Computed values

Formula; Symmetry; Method; Result
Co2Rh3Pt2; Cmmm; r²SCAN; "Co 3d partial density of states at the Fermi level per eV per Co atom 0.92; Rh 4d partial density of states at the Fermi level per eV per Rh atom 1.12; Pt 5d partial density of states at the Fermi level per eV per Pt atom 0.55"
Sc5RuIn4; P4/mmm; r²SCAN; "Sc 3d partial density of states at the Fermi level per eV per Sc atom 0.65; Ru 4d partial density of states at the Fermi level per eV per Ru atom 0.46; In 5s partial density of states at the Fermi level per eV per In atom 0.023; In 5p partial density of states at the Fermi level per eV per In atom 0.29"